First-principles data

At the LAK level, BeHF [I2_12_12_1] (remark: doubtful: it includes the strain energy of another functional's geometry) shows a mixing energy relative to BeH2 and BeF2 in the I-42d structure of 44.42 meV/atom.